Computed values

Task: estimate the PET-OMAD-S (machine-learned potential) result for K2SCl4Br2 in I4/m.
Answer: E_f -1.02 eV atom⁻¹

Task: estimate the r²SCAN+rVV10 result for NaAg₃Cl₄ (sodium silver chloride) in I4̄2m, tetragonal.
Answer: me* 0.33 m0